Calculated properties

At the DFT (r2SCAN) level, LaMg9Pd3 (C2/m, no. 12) shows an occupation n_5d per La atom of 3.0, a DOS-weighted average of E − EF over occupied La 5d states of -1.38 eV, an occupation n_4f per La atom of 0.1, a DOS-weighted average of E − EF over occupied La 4f states of -1.37 eV, an occupation n_4d per Pd atom of 9.6 and a DOS-weighted average of E − EF over occupied Pd 4d states of -3.05 eV.

According to DFT (r2SCAN), Co2Hf2Ir (P4/mbm, no. 127) has a largest magnetic moment from the spin density integrated over an atomic sphere of 0.93 μB, an average spin splitting in the highest 1 eV of occupied states of 0.057 eV, a mean spin splitting ⟨ΔEs⟩ of the empty bands (lowest 1 eV) of 0.066 eV, a highest degree of spin polarisation of an electric current of 10 % and a stabilization energy of the best altermagnetic state over the best competing magnetic state of 2.0 meV per magnetic atom.

At the r2SCAN+D3(BJ) level, GaInSTe (P-3m1, no. 164) (-1.5% isotropic strain within the (0001) plane) shows an energy difference ΔE with respect to the unstrained lattice of 3.545 meV/atom and an average in-plane normal stress (+ tensile, − compressive) of -1.388 GPa.

At the HSE06+SOC level, holes in beta-potassium bismuth disulfide shows a thermopower S with 1e+18 carriers/cm³ at 600 K of 838 uV/K, a thermopower S with 1e+19 carriers/cm³ at 600 K of 640 uV/K, a thermopower S with 1e+20 carriers/cm³ at 600 K of 442 uV/K and a thermopower S with 1e+21 carriers/cm³ at 600 K of 242 uV/K.

According to DFT (r2SCAN), a (11-1)-oriented surface of CuLaSTe (P21/c, no. 14) (Te-terminated, with Cu beneath, from the bulk band edges) has a VBM depth below vacuum of 4.74 eV.

According to r2SCAN+rVV10, S6Ta2V (Cm, no. 8) has a sliding energy barrier of 1.54 meV/Å^2.

According to r2SCAN+rVV10, a (0001)-oriented surface of platinum(IV) selenide (R-3m, no. 166) (Se-terminated, with Pt beneath, from the bulk band edges) has a VBM depth below vacuum of 5.33 eV.

At the DFT (r2SCAN) level, Au8SnZn2 (C2/m, no. 12) shows a plasma frequency of 6.21 eV, an rms band velocity at the Fermi level of 9.38 ×10⁵ m/s, a figure of merit ρ0λ of 12.5 ×10⁻¹⁶ Ω m², a smallest intraband plasma frequency of 5.91 eV, a largest principal value of ωp of 6.68 eV and a product of resistivity and electron mean free path along the most favourable axis of 11.3 ×10⁻¹⁶ Ω m².

According to DFT (r2SCAN), paratellurite (tellurium(IV) oxide) (temp. 600 K) has a cutoff frequency for 50% of the phonon heat transport of 51 cm^-1 and a cutoff frequency for 90% of the phonon heat transport of 295 cm^-1.

At the hybrid DFT (HSE06) level, selenium incorporated on the silicon site in amorphous Hf0.1818Si0.1818N0.1818O0.4545 (remark: this method failed its lab check in oxides; a learned potential made the glass) shows a standard deviation over sites of the 0/-1 transition level above the valence band edge of 0.58 eV.

At the r2SCAN+U level, Gd2Mo3O12 (P-421m) (remark: the magnetic order is undecided) shows a maximum local magnetic moment of 6.86 μB, a magnetization of 0.00 T and an energy gain of the FM state over the most stable alternative spin configuration of 0.0 meV per magnetic atom.

At the PBE0 level, a fluorine interstitial neighboring titanium incorporated on the zirconium sublattice in monoclinic zirconium(IV) oxide (remark: the host may rearrange around Ti_Zr–F_i(0); Ti_Zr–F_i can rearrange into a lower defect) shows a charge-state transition level (0/-1) referenced to the VBM of 1.72 eV.

According to MEAM (force field), a (110)-oriented surface of NiV (P4/mmm, no. 123) (thickness t = 10.6 Å) has a γ_surf of 2.14 J/m2.

According to DFT (r2SCAN), AuNSc2V (P4/mmm, no. 123) has a size of the spin moment per vanadium atom with spin-orbit interaction included of 1.44 μB.

At the DFT (r2SCAN) level, HgP4TeTl4 (R3m, no. 160) shows a density ρ of 7.244 g/cc, a mean nearest-neighbor separation of 2.619 Å, a lattice parameter along the a axis of 4.330 Å, a lattice parameter c of 53.77 Å and an average Tl-site bond length (4 nearest neighbors) of 2.650 Å.

At the DFT (r2SCAN) level, CaIrNi (Imma, no. 74) shows a shear modulus G of 59 GPa.

According to DFT (r2SCAN), a (001)-oriented surface of PbRhTe (P21/c, no. 14) has a work function φ of 4.56 eV.

According to r2SCAN+SOC, electrons in TlTmS2 (R-3m) has a maximum PF/τ at 300 K of 14 ×10¹⁰ W/(m K² s), a maximum PF/τ at 600 K of 37 ×10¹⁰ W/(m K² s) and a maximum PF/τ at 900 K of 62 ×10¹⁰ W/(m K² s).

According to r2SCAN+rVV10, In2Se5 (Cc, no. 9) has a calculated energy band gap of 1.41 eV.

At the DFT (r2SCAN) level, Zr2TaC3 (Pnma) shows a bulk modulus B of 265 GPa.

According to r2SCAN+rVV10, Bi2Al4O9(001) with a K(110) overlayer has a shortest distance across the interface of 2.51 Å and a potential step due to the interface dipole of -1.12 eV.

According to DFT (r2SCAN), Fe2GaNi9 (P4/mmm, no. 123) has an average partial charge on iron by Bader partitioning of 0.53 e, an average partial charge on nickel by Bader partitioning of -0.17 e and an average partial charge on gallium by Bader partitioning of 0.43 e.

At the r2SCAN shifted to the HSE06 gap level, CuS3SrY (Cmcm, no. 63) shows a refractive index na at 589 nm of 2.57, a refractive index along the b axis at 589 nm of 2.48 and a refractive index for 589 nm light polarised parallel to the c-axis of 2.56.

At the DFT (PBEsol) level, a (101)-oriented surface of RuSb (Pnma, no. 62) shows a work function φ of 4.68 eV.

At the r2SCAN+rVV10 level, NbRbS4Sr (P21/m, no. 11) shows a hole effective mass along b of 0.59 m_e, a hole effective mass at 16° from [10−1] of 4.3 m_e and a hole effective mass along [101] of 12 m_e.

At the DFT (r2SCAN) level, Ag2F7Tc (C2/c, no. 15) shows a Néel transition temperature of 5.2 K, a mean-field ordering temperature of 9.6 K, a Curie–Weiss temperature of -9.9 K, a width of the magnon spectrum of 3.1 meV, a fastest spin-wave speed of 1.6 km/s and a slowest magnon speed of 0.64 km/s.

At the DFT (PBEsol) level, LiNbO3-type lithium metatantalate (-0.8% isotropic strain within the (10-10) plane) shows a calculated energy band gap of 3.80 eV. In the lab, unstrained LiTaO3 (R3c) shows a band gap of 4.8 eV.

At the DFT (r2SCAN) level, N2SiTi3 (P63/mmc, no. 194) shows a shear modulus G of 138 GPa and a modulus of elasticity in tension of 341 GPa.

According to DFT (r2SCAN), Sc3MnNi2 (P4/mmm) has an elastic tensor component C11 of 155 GPa, an elastic tensor component C12 of 62.5 GPa, an elastic tensor component C13 of 62.4 GPa, an elastic tensor component C33 of 122 GPa, an elastic tensor component C44 of 52.3 GPa and an elastic tensor component C66 of 52.4 GPa.

According to SevenNet-l3i5 (machine-learned potential), Al4NP2As (Pmm2) has a formation enthalpy of -0.61 eV/atom.

According to hybrid DFT (HSE06), Rb3Tm2ScTe6 (C2/m) (remark: 4f levels left out) has a calculated energy band gap of 1.84 eV.

At the DFT (r2SCAN) level, PdSi2Zr2 (C2/m, no. 12) shows a bulk modulus B of 161 GPa.